[r²SCAN+rVV10] La₆As₂PTe₃ [C2/m]: absorption cross section per unit volume of a small sphere in water from 400 to 700 nm = 7.6 μm²/μm³, absorption cross section per unit volume of a small sphere in water from 700 to 1350 nm = 17 μm²/μm³
[r2SCAN] LaSc₂Fe [P4/mmm]: absorption cross section per unit volume of a small sphere in water from 400 to 700 nm = 19 μm²/μm³, absorption cross section per unit volume of a small sphere in water from 700 to 1350 nm = 5.0 μm²/μm³
[r2SCAN] Fe₅NiRh₂ [I4/mmm]: absorption cross section per unit volume of a small sphere in water from 400 to 700 nm = 12 μm²/μm³, absorption cross section per unit volume of a small sphere in water from 700 to 1350 nm = 4.7 μm²/μm³
[r2SCAN] RhPdSn₄ [P4/mmm]: absorption cross section per unit volume of a small sphere in water from 400 to 700 nm = 15 μm²/μm³, absorption cross section per unit volume of a small sphere in water from 700 to 1350 nm = 6.3 μm²/μm³
[r2SCAN] Sr₂Pd₃Sn₄Ge [P4̄m2]: absorption cross section per unit volume of a small sphere in water from 400 to 700 nm = 24 μm²/μm³, absorption cross section per unit volume of a small sphere in water from 700 to 1350 nm = 5.1 μm²/μm³
[r2SCAN] Pt3CuAu2 [P-3m1]: absorption cross section per unit volume of a small sphere in water from 400 to 700 nm = 18 μm²/μm³, absorption cross section per unit volume of a small sphere in water from 700 to 1350 nm = 3.8 μm²/μm³
[r²SCAN+rVV10] MoBi₂S [C2/m]: absorption cross section per unit volume of a small sphere in water from 400 to 700 nm = 13 μm²/μm³, absorption cross section per unit volume of a small sphere in water from 700 to 1350 nm = 3.2 μm²/μm³
[r2SCAN] ZrCu₄Al₂ [P2₁/m]: absorption cross section per unit volume of a small sphere in water from 400 to 700 nm = 15 μm²/μm³, absorption cross section per unit volume of a small sphere in water from 700 to 1350 nm = 5.3 μm²/μm³
[r2SCAN] SrAg₂P₂ [I4/mmm]: absorption cross section per unit volume of a small sphere in water from 400 to 700 nm = 12 μm²/μm³, absorption cross section per unit volume of a small sphere in water from 700 to 1350 nm = 3.9 μm²/μm³
[r2SCAN] Y₄AlSe₃ [Pm3̄m]: absorption cross section per unit volume of a small sphere in water from 400 to 700 nm = 26 μm²/μm³, absorption cross section per unit volume of a small sphere in water from 700 to 1350 nm = 9.9 μm²/μm³
[r2SCAN] YbPtIn₄ [Cmcm]: absorption cross section per unit volume of a small sphere in water from 400 to 700 nm = 14 μm²/μm³, absorption cross section per unit volume of a small sphere in water from 700 to 1350 nm = 4.3 μm²/μm³
[r2SCAN] SrAuZnGa₂ [I4̄m2]: absorption cross section per unit volume of a small sphere in water from 400 to 700 nm = 23 μm²/μm³, absorption cross section per unit volume of a small sphere in water from 700 to 1350 nm = 5.7 μm²/μm³